Computed values

- Ge4 Rh6 Sm1 (space group P-6m2): r2SCAN meta-GGA unit cell volume 170.3 Å³, number of atoms in the cell 11, volume per atom 15.48 Å³
- Al2 Bi1 O6 Sc1 (space group R3): SevenNet-0 (machine-learned potential) cell volume V (hexagonal axes, 30 atoms) 319.5 Å³
- In1 Rh2 Sn1 (space group I4/mmm): r2SCAN meta-GGA unit cell volume (8 atoms) 133.9 Å³
- Ga2 Mn2 Se5 (space group P-3m1): r²SCAN+rVV10 (remark: not the ground state) volume of the conventional unit cell 207.2 Å³, number of atoms in the cell 9
- Zr2AuIn (space group P4/mmm): r2SCAN meta-GGA volume of the conventional unit cell (Z = 1) 82.80 Å³
- Au2 Cu1 In2 Pd1 (space group C2): MACE-MPA-0 (machine-learned potential) unit cell volume 221.8 Å³, number of atoms in the cell 12
- Ca1 H1 Hg1 P1 (space group R-3m): DFT (PBEsol) conventional cell volume (hexagonal axes) 437.4 Å³, number of atoms in the cell 24
- Al2 O6 W1 (space group P4_2/mnm): r2SCAN meta-GGA unit cell volume 173.2 Å³, number of atoms in the cell 18
- Cs3 Po1 S1 Tl1 (space group Pmn2_1): optB86b-vdW cell volume V 520.3 Å³, number of atoms in the cell 12
- Ga1 In2 Te4 Tl1 (space group I222): r²SCAN+rVV10 cell volume (Z = 2) 502.4 Å³
- Ag2 Cu1 S4 Ta1 (space group P-42m): r2SCAN meta-GGA volume of the conventional unit cell 202.9 Å³, number of formula units Z 1
- LaAl2Si2 (space group P-3m1): r2SCAN meta-GGA cell volume (Z = 1) 108.9 Å³
- Pt2 Ru1 Si5 Ti1 (space group P3m1): MACE-MPA-0 (machine-learned potential) volume of the conventional unit cell 146.2 Å³, number of atoms in the cell 9
- PtIn2 (space group Fm-3m): BLYP unit cell volume 289.9 Å³, number of formula units Z 4, volume per atom 24.16 Å³
- Na2 S3 (space group Cmc2_1): MACE-MPA-0 (machine-learned potential) (remark: doubtful: it relaxed to a cell whose proportions differ from the given one's by over 8%) cell volume 461.5 Å³, number of formula units Z 4
- Rb3MgPa3S8 (space group R-3m): r²SCAN+rVV10 unit cell volume (hexagonal axes, Z = 3) 1288 Å³
- Na1 Pd2 Pt1 Si2 (space group Imm2): r2SCAN meta-GGA unit-cell volume 391.9 Å³, number of atoms in the cell 24
- V6NbMo (space group Amm2): MACE-MPA-0 (machine-learned potential) unit-cell volume (16 atoms) 228.5 Å³
- Ti6TaVC4 (space group Cm): r2SCAN meta-GGA volume of the conventional unit cell (24 atoms) 312.3 Å³
- K3 Nb5 O10 (space group C2): r2SCAN meta-GGA volume of the unit cell (Z = 2) 505.8 Å³
- Ca5La3Se8 (space group R-3m): r2SCAN meta-GGA unit cell volume (hexagonal axes) 1294 Å³, number of formula units Z 3
- CaSc2FeSe6 (space group R-3): DFT (PBEsol) volume of the unit cell (hexagonal axes) 672.6 Å³, number of atoms in the cell 30
- C6 Cd1 (space group P6/mmm): DFT (PBE) (remark: doubtful) volume of the conventional unit cell (7 atoms) 132.0 Å³, volume per atom 18.86 Å³
- Ca1 Ge2 La1 Pd5 (space group P4/mmm): r2SCAN meta-GGA volume of the unit cell 168.1 Å³, number of formula units Z 1, volume per atom 18.68 Å³